Simulation summary

DFT-r2SCAN predicts that the Sr-Cu compound Sr₄Cu [Pm3̄m, #221] has a volume-specific absorption cross-section σ_abs/V of a small sphere in H₂O (400–700 nm) of 63 μm²/μm³ and a volume-specific absorption cross-section σ_abs/V of a small sphere in H₂O (700–1350 nm) of 7.7 μm²/μm³. DFT-r2SCAN predicts that MnFeCoSb (manganese iron cobalt antimonide) [F4̄3m, #216] has a volume-specific absorption cross-section σ_abs/V of a small sphere in H₂O (400–700 nm) of 7.3 μm²/μm³ and a volume-specific absorption cross-section σ_abs/V of a small sphere in H₂O (700–1350 nm) of 6.9 μm²/μm³. DFT-r2SCAN gives Ca₄Pt₂N (calcium platinum nitride) [I4/mmm, #139] a volume-specific absorption cross-section σ_abs/V of a small sphere in H₂O (400–700 nm) of 15 μm²/μm³ and a volume-specific absorption cross-section σ_abs/V of a small sphere in H₂O (700–1350 nm) of 6.5 μm²/μm³. DFT-r2SCAN predicts that the Mg-Ir-Ga compound Mg₈IrGa₂ [C2/m, #12] has a volume-specific absorption cross-section σ_abs/V of a small sphere in H₂O (400–700 nm) of 12 μm²/μm³ and a volume-specific absorption cross-section σ_abs/V of a small sphere in H₂O (700–1350 nm) of 4.4 μm²/μm³. DFT-r2SCAN predicts that Sc₆SiSe₅ [C2/m, #12] has a volume-specific absorption cross-section σ_abs/V of a small sphere in H₂O (400–700 nm) of 17 μm²/μm³ and a volume-specific absorption cross-section σ_abs/V of a small sphere in H₂O (700–1350 nm) of 19 μm²/μm³. DFT-r2SCAN predicts that the Rh-Zn-In compound Rh₅Zn₄In [P4/mmm, #123] has a volume-specific absorption cross-section σ_abs/V of a small sphere in H₂O (400–700 nm) of 19 μm²/μm³ and a volume-specific absorption cross-section σ_abs/V of a small sphere in H₂O (700–1350 nm) of 7.8 μm²/μm³. DFT-r2SCAN predicts that the Pd-Pt-Au-In compound PdPtAuIn [F4̄3m, #216] has a volume-specific absorption cross-section σ_abs/V of a small sphere in H₂O (400–700 nm) of 27 μm²/μm³ and a volume-specific absorption cross-section σ_abs/V of a small sphere in H₂O (700–1350 nm) of 5.3 μm²/μm³. DFT-r2SCAN gives the La-Mn-Ga compound LaMnGa₃ [I4̄m2, #119] a volume-specific absorption cross-section σ_abs/V of a small sphere in H₂O (400–700 nm) of 13 μm²/μm³ and a volume-specific absorption cross-section σ_abs/V of a small sphere in H₂O (700–1350 nm) of 4.5 μm²/μm³. DFT-r2SCAN gives the Sr-Pd-Ga compound SrPd₆Ga₁₂ [R3̄m, #166] a volume-specific absorption cross-section σ_abs/V of a small sphere in H₂O (400–700 nm) of 12 μm²/μm³ and a volume-specific absorption cross-section σ_abs/V of a small sphere in H₂O (700–1350 nm) of 3.7 μm²/μm³. DFT-r2SCAN gives TaIr₂Ge₂ (tantalum iridium germanide) [Pnnm, #58] a volume-specific absorption cross-section σ_abs/V of a small sphere in H₂O (400–700 nm) of 7.1 μm²/μm³ and a volume-specific absorption cross-section σ_abs/V of a small sphere in H₂O (700–1350 nm) of 2.5 μm²/μm³. DFT-r2SCAN gives the Sr-Pd-Tl compound SrPd₃Tl₂ [P6/mmm, #191] a volume-specific absorption cross-section σ_abs/V of a small sphere in H₂O (400–700 nm) of 23 μm²/μm³ and a volume-specific absorption cross-section σ_abs/V of a small sphere in H₂O (700–1350 nm) of 5.1 μm²/μm³. DFT-r2SCAN predicts that YRhIrB₂ (yttrium rhodium iridium boride) [I4̄m2, #119] has a volume-specific absorption cross-section σ_abs/V of a small sphere in H₂O (400–700 nm) of 17 μm²/μm³ and a volume-specific absorption cross-section σ_abs/V of a small sphere in H₂O (700–1350 nm) of 7.8 μm²/μm³.